Within r2SCAN, TiCuSi (Pnma) is found to have a Drude plasma frequency of 2.7 eV, a root mean square electron velocity on the Fermi surface of 0.25 ×10⁶ m/s, a N_↑(E<sub>F</sub>) + N_↓(E<sub>F</sub>) of 0.57 per eV per atom, a dimensionless electron–phonon coupling (EPC) strength λ of 0.27, a transport electron-phonon coupling constant of 0.29 and a phonon energy ħω where cumulative λ<sub>tr</sub>(ω) reaches λ<sub>tr</sub>/2 of 25 meV. Within r2SCAN, monoclinic La<sub>3</sub>Au<sub>2</sub>O (C2/c) is found to have an average volume per atom of 26.0 Å^3/atom. rhombohedral NaAlS<sub>2</sub> (R3m) was studied in PET-MAD-S 1.6 (machine-learned potential), where its average volume per atom equals 19.7 Å^3/atom. orthorhombic Ti<sub>2</sub>MoGe<sub>2</sub>Si<sub>4</sub> (C222) was studied in rVV10, where its ΔE<sub>f</sub> equals -0.31 eV per atom. Within r2SCAN+D3(BJ), a sheet of InSb5Te9 (Cm) (1 layer) is found to have an energy of cleavage of 0.33 J m-2. The (0001) surface of Ba6SnNb4O18 (R-3m) (ending in Ba over 3 O, from the bulk band edges) was studied in r2SCAN, where its surface ionisation energy equals 5.13 eV. Within r2SCAN, LaAcSn6 (P4/mmm) is found to have a real permittivity ε′ at 633 nm of -17 and an imaginary dielectric function ε<sub>2</sub>(633 nm) of 20. A (100)-oriented surface of orthorhombic AcRu<sub>2</sub>Ge<sub>2</sub> (Fddd) was studied in r2SCAN, where its surface energy γ equals 1.40 J m-2. ScTa2Sn4 (I4/mmm) was studied in PBEsol, where its ΔE<sub>f</sub> equals 0.01 eV per atom. monoclinic Mg<sub>2</sub>ZnCd<sub>3</sub>Se<sub>4</sub>Te<sub>2</sub> (Cm) was studied in HISS, where its theoretical E<sub>gap</sub> equals 1.92 eV. Within WC, monoclinic Na<sub>2</sub>H<sub>2</sub>S (C2/c) is found to have a ΔE<sub>f</sub> of -0.62 eV per atom. Within DD-RSH-CAM with spin-orbit coupling, cubic Ge<sub>3</sub>P<sub>4</sub> (P-43m) is found to have a theoretical E<sub>gap</sub> of 0.71 eV.